Crystal; Symmetry; Functional; Result
Sr8Cr7O32S; No. 1; DFT (r2SCAN); cell volume (48 atoms) 681.6 Å³
ZrHf2S6; No. 12; MACE-MPA-0+D3(BJ) (machine-learned potential); "cell volume V 390.8 Å³; number of atoms in the cell 18"
1T-hafnium diselenide; No. 164; r2SCAN+rVV10; "unit cell volume (3 atoms) 75.68 Å³; volume per atom 25.23 Å³"
BiTaK2O6; No. 225; DFT (PBEsol); "cell volume 540.5 Å³; number of formula units Z 4; volume per atom 13.51 Å³"
TiSiSe4; P2; DFT (PBE); volume of the conventional unit cell (18 atoms) 666.7 Å³
nickel trialuminide; No. 2; DFT (PBEsol); volume of the conventional unit cell (4 atoms) 55.64 Å³
CaNb2Pt2; I4/mmm; MS-B86bl; "unit cell volume 206.9 Å³; number of formula units Z 2"
Li4AsCl; R-3m; DFT (PBE); "cell volume (hexagonal axes, 18 atoms) 357.1 Å³; volume per atom 19.84 Å³"